Computed values

Crystal	Symmetry	Case	Method	Remark	Result
GeWO4	P21/c	-	r²SCAN	-	weighted surface energy of the Wulff shape 0.31 J/m2; fraction of the Wulff shape covered by the predominant {hkl} family 43 %; Wulff shape flatness 1.51; elongation of the equilibrium crystal shape 1.06; particle sphericity from the Wulff construction 0.81; formation energy of a 5-nanometer particle -1.899 eV per atom
Sn5BiSb4	I4/mmm	-	r2SCAN+rVV10	-	plasma frequency 8.18 eV; √⟨v_F²⟩ 13.2 ×10⁵ m/s; ρ_0λ product 10.4 ×10⁻¹⁶ Ω m²; lowest plasma frequency ω_p 8.15 eV; largest principal value of ω_p 8.20 eV; ρ_0λ along the best axis 10.1 ×10⁻¹⁶ Ω m²
Mg2NiO3	#71	ε_[100] = -0.5%, uniaxial	r²SCAN	-	atomic volume 9.2 Å^3/atom
YHfGe	#139	-	r²SCAN	-	volume-specific absorption cross-section σ_abs/V of a small sphere in H₂O (400–700 nm) 16 μm²/μm³; volume-specific absorption cross-section σ_abs/V of a small sphere in H₂O (700–1350 nm) 6.8 μm²/μm³
ScZr2Rh2	#63	-	r²SCAN	-	first-neighbor distance r(Zr–Rh) 2.75 Å; first-neighbor distance r(Sc–Rh) 2.84 Å
Ga5P4As	I-4m2	-	GFN1-xTB (tight binding)	-	lowest optical phonon frequency at Γ (imaginary shown as negative) 60.48 cm^-1
SrHg3Ga	#107	-	GGA-PBEsol	-	lowest optical phonon frequency at Γ (imaginary shown as negative) 25.00 cm^-1
Zn5S2SeTe2	#119	-	HSE	doubtful: it includes the strain energy of another functional's geometry	formation enthalpy -0.76 eV per atom
AgCuIn2S4	#121	-	N12	-	absorption index k at 193 nm 1.805
Ca10(O2)(PO4)6	#147	T = 300 K	r²SCAN	-	size of cubic forces relative to harmonic forces in per cent for classical thermal motion 14; Γ_4ph as a percentage of Γ_total for heat-carrying phonons 19; percentage contribution of tunneling to thermal conductivity 40
double perovskite Ba2HoRuO6	-	-	HSE	4f levels left out	calculated E_g (direct) 2.36 eV
Fe3Pt	Pmmn	-	PET-OMat-S (machine-learned potential)	-	elastic Debye temperature θ_D 366.5 K